| Compound | Symmetry | Theory | Result |
|---|---|---|---|
| Li₄CuGa₃ | P4̄m2, #115 | r2SCAN with the coupling to phonons | Sommerfeld coefficient γ in r2SCAN, with any correction for spin-orbit coupling 5.48 mJ/(mol K²) |
| Y₂Rh₃PtSi₄ | P4̄m2, #115 | r2SCAN | electrons per atom (filled shells, Y 4d) 2.1; band centre from the Fermi level (filled shells, Y 4d) -2.77 eV; electrons per atom (filled shells, Rh 4d) 8.4; band centre from the Fermi level (filled shells, Rh 4d) -3.29 eV; electrons per atom (filled shells, Pt 5d) 8.9; band centre from the Fermi level (filled shells, Pt 5d) -4.57 eV |